Simulation summary

Compound; Symmetry; Theory; First phononic band gap edge ratio from a machine-learned interatomic potential (upper/lower, 1 when there is no gap); ZPE (MLIP) [meV atom⁻¹]; S_vib (298 K, MLIP) [J/(mol K)]
Tl2Ti2O7; No. 12; a learned potential, harmonic, on a structure that the potential relaxed and DFT didn't; 1.06; 63.3; 249